Simulation summary

formula & space group & method & result \\
\hline
orthorhombic elemental iodine & Cmce, No. 64 & LDA & unit cell volume (8 atoms) 278.3 Å³ \\
MgSc2In & C2/m & SOGGA11 & unit cell volume 192.4 Å³; number of formula units Z 2; volume per atom 24.05 Å³ \\
rhombohedral Ba$_{3}$Sc$_{4}$O$_{9}$ & R-3, No. 148 & MACE-MPA-0 (machine-learned potential) & unit cell volume (hexagonal axes) 712.8 Å³; number of formula units Z 3; volume per atom 14.85 Å³ \\
cubic Sc$_{8}$O$_{7}$ & P4$_{3}$32, No. 212 & r²SCAN & volume of the conventional unit cell 708.6 Å³; number of atoms in the cell 60; volume per atom 11.81 Å³ \\
AgCuGa2Te3Se & P1 & PBEsol & unit cell volume (8 atoms) 214.7 Å³ \\
orthorhombic La$_{2}$Co$_{3}$ & Cmce, No. 64 & PBE & unit cell volume 385.8 Å³; number of formula units Z 4 \\
trigonal SiSSe & P3m1, No. 156 & PET-OMat-S+D3(BJ) (machine-learned potential) & unit-cell volume 59.44 Å³; number of atoms in the cell 3 \\
trigonal Ru$_{3}$Ir$_{2}$Ag & P3m1, No. 156 & r2SCAN+rVV10 & conventional cell volume 84.99 Å³; number of atoms in the cell 6 \\